Calculated properties

[r2SCAN] HfO2 (Pca21), Sc on Hf's site next to Y on Hf's site (remark: the host may rearrange around Sc_Hf–Y_Hf(+1); a lower state of Sc_Hf–Y_Hf(+1) may be missing; the host may rearrange around Sc_Hf–Y_Hf(0)): (+/0) donor level above the valence band = -0.08 eV
[r2SCAN with HSE06 band edges] monoclinic wolframite scandium orthoniobate, point defect Sc_Nb (remark: further charges may be stable): (3+/2+) triple donor level above the valence band = 0.68 eV, (3+/2+) triple donor level below the conduction band = 4.45 eV, (2+/-) transition level above the valence band = 1.04 eV, (2+/-) transition level below the conduction band = 4.09 eV, (-/2-) double acceptor level above the valence band = 1.41 eV, (-/2-) double acceptor level below the conduction band = 3.72 eV
[PBE0] alpha-aluminum(III) oxide (R-3c), Si_Al–O_i complex: (2+/+) double donor level above the valence band = 1.12 eV, (+/-) transition level above the valence band = 4.30 eV, (-/3-) transition level above the valence band = 7.73 eV
[r2SCAN with HSE06 band edges] IrSbTe (P213), point defect H_i: (+/0) donor level above the valence band = 1.23 eV, (+/0) donor level below the conduction band = 0.03 eV
[HSE06] C3In2N6 (R-3c), point defect In_i: (3+/+) transition level above the valence band = 1.63 eV, (3+/+) transition level below the conduction band = 1.73 eV
[r2SCAN with HSE06 band edges] diamond cubic elemental silicon, point defect Bi_Si (remark: further charges may be stable): (+/0) donor level above the valence band = 1.12 eV, (+/0) donor level below the conduction band = 0.03 eV [experimental value: Si (Fd-3m): defect level below the conduction band = 0.069 eV (for Bi, donor, ground state); Si (diamond, Fd-3m): defect level below the conduction band = 0.069 eV (for Bi, 300 K, donor)]
[r2SCAN] monoclinic zirconium(IV) oxide (P21/c), Mg_Zr–Sr_Zr complex (remark: the host may rearrange around Mg_Zr–Sr_Zr(-2)): (2-/4-) transition level above the valence band = 1.44 eV
[HSE06] AgLaOTe (P4/nmm), point defect Sr_Ag (remark: further charges may be stable): (+/-) transition level above the valence band = 1.80 eV, (+/-) transition level below the conduction band = 0.60 eV, (-/3-) transition level above the valence band = 2.19 eV, (-/3-) transition level below the conduction band = 0.21 eV